{"formula": "Cs3K(NO3)2", "sg": "P-3m1", "xc": "r2SCAN meta-GGA", "hull distance [meV/atom]": 29, "cohesive energy [eV per atom]": 3.51, "theoretical density [g/cc]": 3.82}